DFT results

When the B-Al pair (BSi–AlSi) in β-silicon nitride is calculated with HSE06 hybrid DFT (remark: the host may rearrange around Al_Si–B_Si(+1)), the association energy (p-type limit, EF = Ev, > 0 is attractive) is 1.03 eV.

We ran PBE0 on the H-Cl pair (H(i)–Cl(O)) in monoclinic zirconia and found that its association energy (Cl(O) (q = +1) + H(i) (q = +1) ⇌ (Cl(O)-H(i)) (q = +2), > 0 is attractive) is 0.06 eV, its association energy (Cl(O) (q = +1) + H(i) (q = -1) ⇌ (Cl(O)-H(i)) (q = 0), > 0 is attractive) is 0.44 eV and its association energy (Cl(O) (q = 0) + H(i) (q = -1) ⇌ (Cl(O)-H(i)) (q = -1), > 0 is attractive) is 0.37 eV.

We ran HSE06 hybrid DFT on the H-vacancy pair (H(i)–Vac(Si)) in orthorhombic disilicon dinitride oxide (Cmc21) (remark: v_Si–H_i(-3) may not be converged; the host may rearrange around v_Si(-2); v_Si can rearrange into a lower defect) and found that its association energy (Vac(Si) (q = -2) + H(i) (q = -1) ⇌ (Vac(Si)-H(i)) (q = -3), > 0 is attractive) is 4.66 eV.

When the P-F pair (PS–FS) in molybdenite (molybdenum disulfide) (P63/mmc) is calculated with HSE06 hybrid DFT, the association energy (p-type limit, EF = Ev, > 0 is attractive) is 0.48 eV, the association energy (EF = Ev + Eg/2, > 0 is attractive) is 0.32 eV, the association energy (n-type limit, EF = Ec, > 0 is attractive) is -0.04 eV and the association energy (neutral defects, > 0 is attractive) is 1.03 eV.

When the vacancy-vacancy pair (VZn–VZn) in B4 zinc oxide is calculated with r2SCAN meta-GGA (remark: the host may rearrange around v_Zn–v_Zn(0)), the association energy (Vac(Zn) (q = 0) + Vac(Zn) (q = 0) ⇌ (Vac(Zn)-Vac(Zn)) (q = 0), > 0 is attractive) is 0.14 eV.

We ran PBE0 on F on O's site next to F on O's site in theta-Al2O3 (C2/m) and found that its association energy (F(O) (q = +1) + F(O) (q = +1) ⇌ (F(O)-F(O)) (q = +2), > 0 is attractive) is -0.39 eV, its association energy (F(O) (q = -1) + F(O) (q = +1) ⇌ (F(O)-F(O)) (q = 0), > 0 is attractive) is 1.18 eV, its association energy (F(O) (q = -1) + F(O) (q = 0) ⇌ (F(O)-F(O)) (q = -1), > 0 is attractive) is 1.35 eV and its association energy (F(O) (q = -1) + F(O) (q = -1) ⇌ (F(O)-F(O)) (q = -2), > 0 is attractive) is 0.72 eV.

We ran r2SCAN meta-GGA on the vacancy-vacancy pair (VO–VO) in bromellite (beryllium oxide) and found that its association energy (Vac(O) (q = +1) + Vac(O) (q = +1) ⇌ (Vac(O)-Vac(O)) (q = +2), > 0 is attractive) is 0.03 eV, its association energy (Vac(O) (q = 0) + Vac(O) (q = +1) ⇌ (Vac(O)-Vac(O)) (q = +1), > 0 is attractive) is 0.26 eV, its association energy (Vac(O) (q = 0) + Vac(O) (q = 0) ⇌ (Vac(O)-Vac(O)) (q = 0), > 0 is attractive) is 0.17 eV, its association energy (Vac(O) (q = -1) + Vac(O) (q = 0) ⇌ (Vac(O)-Vac(O)) (q = -1), > 0 is attractive) is 0.93 eV and its association energy (Vac(O) (q = -2) + Vac(O) (q = 0) ⇌ (Vac(O)-Vac(O)) (q = -2), > 0 is attractive) is 1.31 eV.

We ran PBE0 on the Nb-C pair (NbHf–CO) in monoclinic hafnium oxide (P21/c) (remark: C_O–Nb_Hf(+7) may not be converged; the host may rearrange around C_O(+6); C_O(+6) may not be converged) and found that its association energy (C(O) (q = +6) + Nb(Hf) (q = +1) ⇌ (C(O)-Nb(Hf)) (q = +7), > 0 is attractive) is -1.08 eV.

We ran PBE0 on Hf on La's site next to a vacancy of La in hexagonal La2O3 (P-3m1) and found that its association energy (Hf(La) (q = +1) + Vac(La) (q = -3) ⇌ (Hf(La)-Vac(La)) (q = -2), > 0 is attractive) is 0.64 eV.

When the H-Ge pair (H(i)–Ge(C)) in cubic carbon (Fd-3m) is calculated with r2SCAN meta-GGA, the association energy (Ge(C) (q = 0) + H(i) (q = +1) ⇌ (Ge(C)-H(i)) (q = +1), > 0 is attractive) is 0.31 eV and the association energy (Ge(C) (q = 0) + H(i) (q = -1) ⇌ (Ge(C)-H(i)) (q = -1), > 0 is attractive) is -0.33 eV.

We ran HSE06 hybrid DFT on the H-As pair (H(i)–As(Si)) in α-quartz silica and found that its association energy (As(Si) (q = -1) + H(i) (q = +1) ⇌ (As(Si)-H(i)) (q = 0), > 0 is attractive) is 3.27 eV and its association energy (As(Si) (q = -1) + H(i) (q = -1) ⇌ (As(Si)-H(i)) (q = -2), > 0 is attractive) is -0.42 eV.

When Sn on Ga's site next to W on In's site in InGaZnO4 (P2/m) (an ordered alloy) is calculated with r2SCAN meta-GGA (remark: Sn_Ga–W_In(+2) can rearrange into a lower defect), the association energy (Sn(Ga) (q = +1) + W(In) (q = +1) ⇌ (Sn(Ga)-W(In)) (q = +2), > 0 is attractive) is -0.23 eV.